crystal; symmetry; functional; remark; result
rhombohedral ScFeLa2O6; R-3; DFT (PBE); doubtful: the run may have ended in a false, metastable or unconverged electronic or spin state; cell volume (hexagonal axes, Z = 3) 369.0 Å³
HgCr2Se4; P63mc; r2SCAN meta-GGA; -; "cell volume 624.1 Å³; number of atoms in the cell 28"
tetragonal Bi2TlIn; I-42d; HSEsol; -; "cell volume 609.3 Å³; number of atoms in the cell 16; volume per atom 38.08 Å³"
monoclinic CuCrBa4F12; C2/m; HSE06 hybrid DFT; -; "cell volume 581.8 Å³; number of formula units Z 2; volume per atom 16.16 Å³"
tetragonal RhPdY2; P4/mmm; r2SCAN meta-GGA; -; "cell volume 82.73 Å³; number of atoms in the cell 4"
orthorhombic Rh2MnTc; Pmma; DFT (PBEsol); -; cell volume (Z = 2) 105.4 Å³
Al5PAs4; R3m; PET-OMat-S (machine-learned potential); -; "cell volume (hexagonal axes, 30 atoms) 689.7 Å³; volume per atom 22.99 Å³"
cubic Ru2ZrSc; Fm-3m; PET-OMAD-S (machine-learned potential); -; cell volume (Z = 4) 260.4 Å³
monoclinic Sc3InN4; C2/m; PET-OMAD-S (machine-learned potential); -; "cell volume 183.8 Å³; number of formula units Z 2"
orthorhombic GeS; Pnma; rev-vdW-DF2; -; "cell volume 167.4 Å³; number of formula units Z 4"
cubic SnRb2Br6; -; r2SCAN0; -; "cell volume 1235 Å³; number of formula units Z 4"
hexagonal MgSe; P6_3/mmc; HSE06+D3; -; "cell volume 93.80 Å³; number of atoms in the cell 4; volume per atom 23.45 Å³"